DFT results

Within optB86b-vdW, BaSb₂ in P2₁/m, no. 11 is found to have a unit cell volume of 207.8 Å³ and a number of formula units Z of 2.
Within GGA-PBEsol, CdO in Fm-3m is found to have a unit cell volume (8 atoms) of 104.3 Å³ and a volume per atom of 13.04 Å³.
CoCuAl in P3m1, no. 156 was studied in EAM (force field) (remark: doubtful: it relaxed to a cell whose proportions differ from the given one's by over 8%), where its cell volume equals 39.31 Å³ and its number of formula units Z equals 1.
GaAl2N2P in P3m1 was studied in r²SCAN, where its unit-cell volume equals 82.08 Å³ and its number of atoms in the cell equals 6.